First-principles data

[r2SCAN] MgCu4Al3 (P4/mmm, tetragonal): mean net atomic charge of Mg from Bader analysis = 1.60 e, mean net atomic charge of Cu from Bader analysis = -1.40 e, mean net atomic charge of Al from Bader analysis = 1.33 e
[r2SCAN+U] SrLaMnFeO6 (Pmma): mean net atomic charge of Sr from Bader analysis = 1.62 e, mean net atomic charge of La from Bader analysis = 2.16 e, mean net atomic charge of Mn from Bader analysis = 1.99 e, mean net atomic charge of Fe from Bader analysis = 1.91 e, mean net atomic charge of O from Bader analysis = -1.28 e
[r2SCAN+rVV10] InTeI (P21/c, monoclinic): mean net atomic charge of In from Bader analysis = 0.91 e, mean net atomic charge of Te from Bader analysis = -0.43 e, mean net atomic charge of I from Bader analysis = -0.47 e
[r2SCAN+rVV10] C14H17N5O (P-1): mean net atomic charge of C from Bader analysis = 0.18 e, mean net atomic charge of H from Bader analysis = 0.03 e, mean net atomic charge of O from Bader analysis = -0.35 e, mean net atomic charge of N from Bader analysis = -0.54 e
[r2SCAN] CaZn2 (Imma, orthorhombic): mean net atomic charge of Ca from Bader analysis = 1.35 e, mean net atomic charge of Zn from Bader analysis = -0.68 e
[r2SCAN] HoAl3 (R-3m, rhombohedral): mean net atomic charge of Ho from Bader analysis = 1.15 e, mean net atomic charge of Al from Bader analysis = -0.38 e
[r2SCAN+rVV10] Cu2MnSnTe3S (Cm, monoclinic): mean net atomic charge of Cu from Bader analysis = 0.31 e, mean net atomic charge of Mn from Bader analysis = 1.00 e, mean net atomic charge of Sn from Bader analysis = 0.93 e, mean net atomic charge of Te from Bader analysis = -0.53 e, mean net atomic charge of S from Bader analysis = -0.95 e
[r2SCAN+rVV10] AgSnTe3 (C2/m, monoclinic): mean net atomic charge of Ag from Bader analysis = 0.13 e, mean net atomic charge of Sn from Bader analysis = 0.66 e, mean net atomic charge of Te from Bader analysis = -0.26 e